r2SCAN+rVV10 predicts that Sc2Gd2BI5 (C2/m, No. 12) has an E_exf per unit area of 18.4 meV Å⁻², an E_exfoliation of 63 meV atom⁻¹ and an ionization potential (IP) of the isolated layer of 3.62 eV. r2SCAN+rVV10 predicts that BiPt2Te2 (P63/mmc) has an E_exf per unit area of 37.4 meV Å⁻², an E_exfoliation of 113 meV atom⁻¹, a monolayer density of states at the Fermi level of 0.46 per eV per atom, a work function W of the 2D sheet of 4.80 eV and a vertical distance between the top and bottom atoms of a layer of 5.35 Å.